First-principles data

Crystal	Symmetry	Case	Method	Remark	Result
Cu₂ZnSnS₄ (copper zinc tin sulfide)	P4̄2c, #112	-	DFT-r2SCAN	-	average phonon frequency of the Cu atoms 114 cm-1; average phonon frequency of the Zn atoms 144 cm-1; average phonon frequency of the Sn atoms 141 cm-1; average phonon frequency of the S atoms 267 cm-1
Sc3Co2Ge7	Cmmm	-	DFT-r2SCAN	-	mean Bader charge on scandium atoms 1.56 e; mean Bader charge on cobalt atoms -0.60 e; mean Bader charge on germanium atoms -0.50 e
Y-Mg-Au-Sn compound Y₃Mg₂Au₃Sn	Amm2, #38	-	DFT-r2SCAN	-	principal EFG component Vzz at the Mg site -0.39 ×10²¹ V/m²; quadrupole asymmetry parameter for magnesium 0.68; Mg quadrupolar coupling magnitude 1.86 MHz; frequency of the uppermost Mg NQR line 0.517 MHz; principal EFG component Vzz at the Sn site 10.7 ×10²¹ V/m²; quadrupole asymmetry parameter for tin 0.35
V-Ni compound VNi	P2₁/m, #11	+1.6% [010] uniaxial strain	DFT-HSE06	-	lowest optical phonon frequency at Γ (imaginary shown as negative) 111.8 cm-1
Tl2MoO4	C2	-	DFT-r2SCAN	-	largest linear electro-optic coefficient 3.18 pm/V; maximum electro-optic figure of merit n³r 28.1 pm/V; maximum electro-optic figure of merit n³r/ε (ε along the field) 1.64 pm/V
La₃AuAl₃Si₂ (lanthanum gold aluminum silicide)	P31m, #157	neutral aluminum-site vacancy, 27-atom supercell, elemental reference states	DFT-r2SCAN	-	ΔEf 0.58 eV
La2FeCrO6	P21/c	-	r2SCAN+U	-	Fe atomic magnetic moment μ(Fe) 3.97 μB; Cr atomic magnetic moment μ(Cr) -2.31 μB
Sr₂TaP₂ (strontium tantalum phosphide)	P4₂/mnm, #136	-	DFT-r2SCAN	-	formation energy from the elements -0.89 eV atom⁻¹
michenerite (BiPdTe)	-	-	r2SCAN+rVV10	-	root-mean-square displacement of Bi along one axis at 0 K 0.034 angstrom; root-mean-square displacement of Pd along one axis at 0 K 0.038 angstrom; root-mean-square displacement of Te along one axis at 0 K 0.037 angstrom
Cu₃SbTe₄	I4̄2m, #121	-	r2SCAN+rVV10	-	mean Bader charge on copper atoms 0.20 e; mean Bader charge on antimony atoms 0.49 e; mean Bader charge on tellurium atoms -0.27 e
ZrGe2	Fddd	-	DFT-r2SCAN	metallic, and in good metals electrons carry most of the heat	Wiedemann–Franz electronic thermal conductivity at 300 K 44 W/m-K; ratio of bulk to shear moduli (K/G) 1.35; longitudinal wave velocity 5.71 km s⁻¹; transverse wave speed cT 3.49 km s⁻¹; mean sound velocity vm 3.85 km s⁻¹; TD 437 K; glass limit of κ_lat 1.0 W/m-K
V-Pd-Pt compound V₃PdPt₁₂	P4/mmm, #123	-	DFT-r2SCAN	-	d ln M/d ln V 1.91; B 250 GPa